| compound | space group | case | theory | optimal orientation-averaged p-type S²σ from a model fitted to full e-ph matrix elements [μW/(cm K²)] |
|---|---|---|---|---|
| cubic K2Ge2O3 | I213 | carriers: both | a model fitted to full electron-phonon transport (PBEsol, on bands fitted to HSE06's) | 3.5 |
| zinc-blende CuBr | - | - | a model fitted to full electron-phonon transport (PBEsol, on bands fitted to HSE06's, with spin-orbit coupling) | 13 |
| trigonal CoAu2AlO4 | P-3m1 | carriers: holes | a model fitted to full electron-phonon transport (PBEsol, on bands fitted to HSE06's, with spin-orbit coupling) | 89 |
| hexagonal WSeS | P63mc | carriers: holes | a model fitted to full electron-phonon transport (PBEsol, on bands fitted to HSE06's) | 40 |